DFT results

Pd6Ir2S9 (R-3c, No. 167)
functional: the learned potential PET-MAD, at its own relaxed structure and not DFT's
MLIP-relaxed volume: 18.73 A^3/atom
MLIP formation energy (MLIP-relaxed structures): -0.394 eV atom⁻¹
ΔE_MLIP vs. competing phases (all phases MLIP-relaxed): 93 meV per atom